{"formula": "Ra2NpS4", "sg": "Pbam", "xc": "r2SCAN+rVV10", "m*_DOS (electrons) [m_e]": 7.3, "effective density of states in the conduction band at room temperature [cm^-3]": 5e+20, "energy offset of the next same-spin conduction band [eV]": 0.00, "energy offset to the CBM of the other spin channel [eV]": 0.92, "hole effective mass m_p* [m_e]": 6.9, "density-of-states mass m_d* for holes [m_e]": 5.5}
{"formula": "Hf2PbC MAX phase", "case": "-0.75% equibiaxial strain in (0001)", "xc": "DFT-PBEsol", "density of states within about 0.2 eV of the Fermi energy [states/eV per atom]": 0.404, "total energy per atom referenced to zero strain [meV per atom]": 1.779, "mean in-plane stress (negative in compression) [GPa]": -2.062}
{"formula": "FrAmNb2O7", "sg": "Pmc2_1", "xc": "DFT (r2SCAN)", "magnetic polarization J [T]": 0.41}
{"formula": "TbRuGa3", "sg": "Pm-3m", "xc": "DFT (r2SCAN)", "Re(ε) at 633 nm": 3.1, "imaginary part of the dielectric function at 633 nm": 22}
{"formula": "NpTeCl9", "sg": "P-1", "xc": "r2SCAN+rVV10", "formation energy [eV atom⁻¹]": -1.3}
{"formula": "HfZrTi2Ge8", "sg": "Pmm2", "case": "periodic 1/1 multilayer", "xc": "DFT (r2SCAN)", "calculated VBM–CBM gap [eV]": 0.0}
{"formula": "Ba(ClO3)2·H2O", "sg": "C2/c", "case": "O-site N, Wyckoff site 8f, x = 0.12, y = 0.36, z = 0.12, chemical potentials fixed by the decomposition phases", "xc": "r2SCAN with HSE06 band edges", "defect formation energy with E_F halfway between the VBM and CBM [eV]": 5.40}
{"formula": "Ba2CaMgAl2F14", "sg": "C2/c", "case": "n-type carriers", "xc": "HSE06+SOC", "maximum PF/τ at room temperature [×10¹⁰ W/(m K² s)]": 2.9, "maximum PF/τ at 600 K [×10¹⁰ W/(m K² s)]": 8.3, "maximum PF/τ at 900 K [×10¹⁰ W/(m K² s)]": 14}
{"formula": "3R beta-CuSCN", "case": "(11-20) surface plane, CuSCN-terminated, with CuSCN beneath", "xc": "DFT (r2SCAN)", "specific surface energy [J/m2]": 0.1}
{"formula": "ZnHgO2", "sg": "C2/c", "case": "-1.5% biaxial strain in the (001) plane", "xc": "hybrid DFT (HSE06)", "calculated E_g (direct) [eV]": 2.337}
{"formula": "LiAt", "sg": "P6_3mc", "xc": "r2SCAN+rVV10", "E(VB) − E(VB−1) [eV]": 0.00}
{"formula": "YRuRh2Ga4", "sg": "R-3m", "xc": "DFT (r2SCAN)", "Y 4d contribution to N(E_F) in states per eV per Y atom": 0.61, "Ru 4d contribution to N(E_F) in states per eV per Ru atom": 0.41, "Rh 4d contribution to N(E_F) in states per eV per Rh atom": 0.37, "Ga 4s contribution to N(E_F) in states per eV per Ga atom": 0.013, "Ga 4p contribution to N(E_F) in states per eV per Ga atom": 0.16}
{"formula": "GaAlN2", "sg": "P4/mmm", "case": "-1% biaxial strain in the (100) plane", "xc": "hybrid DFT (HSE06)", "calculated VBM–CBM gap [eV]": 2.7}
{"formula": "ZnAlPTe", "sg": "R3m", "xc": "hybrid DFT (HSE06)", "calculated VBM–CBM gap [eV]": 2.0}
{"formula": "FeIr2", "sg": "P-3m1", "xc": "DFT (r2SCAN)", "shortest Fe–Ir distance [Å]": 2.60}
{"formula": "C13H18BrNO2S", "sg": "P-1", "xc": "DFT (r2SCAN)", "r2SCAN E_g w/o SOC [eV]": 4.17}
{"formula": "Tl3TmSc2Te6", "sg": "C2/m", "xc": "r2SCAN+rVV10 shifted to the HSE06 gap", "refractive index at 589 nm normal to the ab plane": 3.82, "b-axis refractive index at 589 nm": 3.92, "refractive index at 589 nm for light polarized along a": 3.92}
{"formula": "MgMnF6", "sg": "R-3", "case": "at 10 GPa", "xc": "TASK", "magnetization M [μB per atom]": 0.4}
{"formula": "BaYTe2F", "sg": "P4/mmm", "xc": "r2SCAN+rVV10", "per-atom electron population of the occupied Te(5p) states": 5.0, "mean energy of the filled tellurium 5p states measured from the valence band edge [eV]": -1.81, "per-atom electron population of the occupied F(2p) states": 5.6, "mean energy of the filled fluorine 2p states measured from the valence band edge [eV]": -5.98}
{"formula": "SrHgIn2Ge", "sg": "I4mm", "case": "-0.8% equibiaxial strain in (110)", "xc": "DFT-PBEsol", "cell length a [Å]": 4.719, "lattice parameter c [Å]": 11.59, "density ρ [g/cc]": 7.602, "mean nearest-neighbor separation [Å]": 2.875, "d_min(In–first shell) [Å]": 2.831, "longest In bond length in the first coordination shell [Å]": 2.876}
{"formula": "Y3MoO6", "sg": "R-3", "case": "T/K = 300", "xc": "r2SCAN+U", "100 × F_cubic/F_harmonic at classical thermal displacements": 15, "four-phonon percentage of the total scattering rate of heat-carrying phonons": 2, "coherences' conductivity κ_C as a percentage of total lattice thermal conductivity": 3}
{"formula": "a-HfLaON (26.2 at.% Hf, 12.9 at.% La, 39 at.% O and 21.9 at.% N)", "xc": "r2SCAN+rVV10", "remark": "a learned potential made the glass", "optical relative permittivity ε_opt": 5.42, "total static dielectric constant": 25.7}
{"formula": "NaCuSe", "sg": "P4/nmm", "case": "n-type carriers", "xc": "HSE06+SOC", "maximum PF/τ at room temperature [×10¹⁰ W/(m K² s)]": 1.5, "maximum PF/τ at 600 K [×10¹⁰ W/(m K² s)]": 4.2, "maximum PF/τ at 900 K [×10¹⁰ W/(m K² s)]": 7.6}
{"formula": "Cs2CdSnI6", "sg": "Fm-3m", "xc": "DFT-PBEsol", "relative permittivity ε_r (electronic contribution, averaged over directions)": 6.717, "polarization-averaged long-wavelength refractive index": 2.592, "n_e − n_o": 0.000}